Computed values

chalcopyrite cadmium tin diphosphide in I-42d by r2SCAN, without spin-orbit coupling, over all directions → CBM effective mass 0.08 m_0; vs experimental value: electron mass 0.036 m_e (chalcopyrite, 300 K)
NpNa2GeO6 in P4_2/m by r²SCAN → CBM effective mass 6.40 m_0
Hg2PbF8 in I-42m by r²SCAN → CBM effective mass 0.29 m_0
PbTl6Cl8 in R-3 by r2SCAN+rVV10 → CBM effective mass 1.20 m_0
U2Fr2S5 in Cmce by r2SCAN+rVV10 → CBM effective mass 9.30 m_0
Pb2Ti3O8 in C2/m by GGA-PBEsol → CBM effective mass 1.28 m_0
TaCs3O2S2 in Imm2 by r²SCAN → CBM effective mass 0.56 m_0
CrTl2F6 in P-3m1 by r2SCAN+U → CBM effective mass 48.00 m_0
YAg2NaF6 in C2/m by r²SCAN → CBM effective mass 0.58 m_0
V(PO4)(OH) in C2/c by r2SCAN+U → CBM effective mass 2.40 m_0
bixbyite dicerium trioxide by r2SCAN+U → CBM effective mass 0.82 m_0
fluorite calcium difluoride by SCAN+rVV10 → CBM effective mass 0.56 m_0
RhPmTe in F-43m by r²SCAN → CBM effective mass 0.36 m_0
C8H6Br4 in P-1 by HSE06+D3(BJ) (remark: doubtful) → CBM effective mass 2.52 m_0
Ag3YTe3 in R-3 by r2SCAN+rVV10 → CBM effective mass 0.36 m_0
K2Ga2As3 in P21/c, +1.5% uniaxial strain along [100] by r²SCAN → CBM effective mass 0.19 m_0
CuNi2P2O8 in P-1 by r2SCAN+U → CBM effective mass 12.00 m_0
ordered Sc0.25Ga0.25Al0.5N in R3m by SOGGA (remark: doubtful) → CBM effective mass 0.25 m_0
Cs4SrCaMg2Bi4 in Ama2 by r²SCAN → CBM effective mass 0.15 m_0
AuCaSrAs in F-43m by TASK → CBM effective mass 0.19 m_0
Bi2Li2O2SSe in P4mm by rev-vdW-DF2 → CBM effective mass 0.27 m_0
Lu2Sr2O5 in P4/mmm by r²SCAN → CBM effective mass 0.39 m_0
SnGaAsO6 in P-31c by r²SCAN → CBM effective mass 0.24 m_0
Cu2ZnSnS4 in I-42m by r²SCAN → CBM effective mass 0.13 m_0
ordered Sr0.5Ca0.5SO4 in P-3m1 by LMBJ → CBM effective mass 1.02 m_0
ordered CdSn0.5Si0.5P2 in I-4 by GGA-PBEsol → CBM effective mass 0.11 m_0
MnN2H6Br2 in C2/m by r2SCAN+U+rVV10 → CBM effective mass 0.37 m_0
Ni2PbF9 in C2 by r2SCAN+U → CBM effective mass 4.20 m_0
ScFBrI in R3m by BEEF-vdW (remark: doubtful) → CBM effective mass 1.50 m_0
BOYS (Sr3Y(BO3)3) in R-3 by r²SCAN → CBM effective mass 0.58 m_0
C15H13N3O4 in P2_1 by r2SCAN+rVV10 → CBM effective mass 5.70 m_0
Mo2ZnCaO8 in I-4 by DFT-LDA → CBM effective mass 1.20 m_0